{"formula": "diamond-cubic Ge", "sg": "Fd3̄m, No. 227", "case": "substitutional Bi dopant adjacent to an interstitial O atom", "xc": "HSE06", "remark": "the host may rearrange around Bi_Ge–O_i(-1)", "metastable (0/-) CTL above the VBM [eV]": 0.36, "metastable (0/-) CTL below the CBM [eV]": 0.39}
{"formula": "A-La₂O₃", "case": "La vacancy adjacent to an interstitial H atom", "xc": "r2SCAN", "metastable (-/2-) CTL above the VBM [eV]": 0.27, "metastable (2-/3-) CTL above the VBM [eV]": 4.25, "metastable (3-/4-) CTL above the VBM [eV]": 2.47}
{"formula": "monoclinic HfO2", "sg": "P21/c", "case": "C on O's site next to Sn on Hf's site", "xc": "HSE06", "metastable (-/2-) CTL above the VBM [eV]": 3.00, "metastable (-/2-) CTL below the CBM [eV]": 2.69}
{"formula": "wurtzite ZnO", "case": "Li at the Zn position adjacent to N at the O position", "xc": "r2SCAN", "remark": "the host may rearrange around Li_Zn–N_O(+2)", "metastable (3+/2+) CTL above the VBM [eV]": -0.76, "metastable (2+/+) CTL above the VBM [eV]": 0.31}
{"formula": "zinc-blende InP", "case": "C at the P position adjacent to C at the P position", "xc": "r2SCAN", "metastable (2+/+) CTL above the VBM [eV]": 0.63}
{"formula": "zircon-type HfSiO₄", "case": "interstitial H atom", "xc": "HSE06", "metastable (+/0) CTL above the VBM [eV]": 6.10, "metastable (+/0) CTL below the CBM [eV]": 1.14, "metastable (0/-) CTL above the VBM [eV]": 3.39, "metastable (0/-) CTL below the CBM [eV]": 3.86}
{"formula": "zinc-blende GaP", "sg": "F4̄3m, No. 216", "case": "Ga vacancy adjacent to a P vacancy", "xc": "r2SCAN", "metastable (0/-) CTL above the VBM [eV]": 0.76, "metastable (-/2-) CTL above the VBM [eV]": 0.62}
{"formula": "monoclinic ZrO2", "sg": "P21/c", "case": "Ga on Zr's site next to Sc on Zr's site", "xc": "HSE06", "remark": "the host may rearrange around Ga_Zr–Sc_Zr(0)", "metastable (0/-) CTL above the VBM [eV]": 1.96, "metastable (0/-) CTL below the CBM [eV]": 3.24}